PET-OMat-S (machine-learned potential) gives NiCo₂Mo₃Si₃ [P3m1] an enthalpy of formation of 0.01 eV per atom. MACE-MPA-0 (machine-learned potential) predicts that MnCu₂SiSe₄ [I-42m] has a mean atomic volume of 22.1 Å³/atom. r²SCAN+U predicts that double perovskite CoSr₂TeO₆ has a net magnetic moment μ of 0.00 μ_B/atom. r2SCAN predicts that CuBiHfS4 [Imma] has a calculated VBM–CBM gap of 0.63 eV. r2SCAN gives Ga₃ZnZr₂ [Fmmm] a first-neighbor distance r(Zn–Ga) of 2.42 angstrom and a first-neighbor distance r(Zr–Ga) of 2.95 angstrom. r2SCAN gives Fe2CoSi [Pmmm] an electronic density of states at the Fermi level N(E_F) of 0.54 per eV per atom. r²SCAN+rVV10 gives Sn₃Tl₂Cl₈ [C2/m] a calculated VBM–CBM gap of 2.70 eV. r²SCAN with HSE06 band edges predicts that Mn_Al in α-Al₂O₃ (in the growth that favours it most) (remark: further charges may be stable) has a formation energy at the VBM for charge state +1 of -2.64 eV and a formation energy at the VBM for charge state -1 of 4.92 eV. HSE06 predicts that the hafnium 4f7/2 core state in HfTe₃O₈ [Ia-3] has an electron binding energy with the valence band edge E_v taken as zero of 13.78 eV. LDA gives PdPt₄Fe [P4/mmm] (spins parallel) a net magnetic moment μ of 0.53 μ_B/atom. r²SCAN+rVV10 with HSE06 band edges predicts that P-3m1 CaZn2P2(10-11) on I-42d CuAlS2(101) has a valence-band edge of CaZn₂P₂ above that of CuAlS₂ of 1.31 eV and a conduction-band edge of CaZn₂P₂ above that of CuAlS₂ of -0.33 eV. r2SCAN gives Cu2Zn [Cmcm] a mean atoms-in-molecules (AIM) charge on Cu of -0.10 e and a mean atoms-in-molecules (AIM) charge on Zn of 0.19 e. r2SCAN predicts that Y3AsS6 [Cmc21] (remark: has imaginary modes) has a high-frequency dielectric constant of 6.60, an ε_ion of 7.79, an index of refraction (n) of 2.57, a birefringence of 0.126, an electronic zero-frequency reflectivity R(0) of 0.193 and an α_el of 37.1 Å³ per formula unit. BEEF-vdW predicts that TaWGe [P4/nmm] has a mean atomic volume of 16.7 Å³/atom. HSE06 gives NaPuSn2Br8 [P-1] a calculated VBM–CBM gap of 2.74 eV. r²SCAN+rVV10 predicts that DySI [Pmmn] (at 600 K) has a cutoff frequency for 50% of the phonon heat transport in 100 nm grains of 62 cm⁻¹ and a cutoff frequency for 90% of the phonon heat transport in 100 nm grains of 246 cm⁻¹.